Computed values

Pt / SCAN / volume of the conventional unit cell 59.66 Å³ / number of atoms in the cell 4 / volume per atom 14.91 Å³
R8 Si / WC / volume of the conventional unit cell (hexagonal axes, 24 atoms) 428.4 Å³
Pt2InF8 [C2/m, monoclinic] / r²SCAN+SOC / volume of the conventional unit cell 336.1 Å³ / number of atoms in the cell 22
TiIrSi2 [P4/mmm, tetragonal] / GGA-PBEsol / volume of the conventional unit cell 54.30 Å³ / number of atoms in the cell 4
Na6CrH8 [Fm-3m, cubic] / r²SCAN / volume of the conventional unit cell 818.4 Å³ / number of atoms in the cell 60
B9C3N8 [P-4m2, tetragonal] / r²SCAN / volume of the conventional unit cell (20 atoms) 118.6 Å³
InGaAlP3 [C222] / MACE-MPA-0+D3(BJ) (machine-learned potential) / volume of the conventional unit cell 529.1 Å³ / number of atoms in the cell 24
Ba3Y2Zr2Si16N28 [P3m1, trigonal] / r²SCAN / volume of the conventional unit cell 605.4 Å³ / number of formula units Z 1
B4As3N [P-43m, cubic] / SCAN+rVV10 / volume of the conventional unit cell 91.52 Å³ / number of atoms in the cell 8 / volume per atom 11.44 Å³
Sn(SeO3)2 [P-3, trigonal] / r²SCAN+rVV10 / volume of the conventional unit cell 129.8 Å³ / number of atoms in the cell 9
wurtzite CdO [P63mc] / GGA-PBEsol / volume of the conventional unit cell 64.34 Å³ / number of atoms in the cell 4 / volume per atom 16.09 Å³
cubic perovskite PbSnO3 / PET-MAD-S 1.6 (machine-learned potential) / volume of the conventional unit cell 67.90 Å³ / number of formula units Z 1
Ge3Sn5 [Fmm2, orthorhombic] / GGA-PBEsol / volume of the conventional unit cell 959.5 Å³ / number of formula units Z 4
Li2HgSiSSe3 [Cm] / PET-MAD-S 1.6 (machine-learned potential) / volume of the conventional unit cell (Z = 2) 370.5 Å³
Cs2Na3LiBiAs [Pm, monoclinic] / GGA-PBEsol / volume of the conventional unit cell 277.8 Å³ / number of atoms in the cell 8
Li3PSe3S [Cm, monoclinic] / PBE+D4 / volume of the conventional unit cell 343.3 Å³ / number of formula units Z 2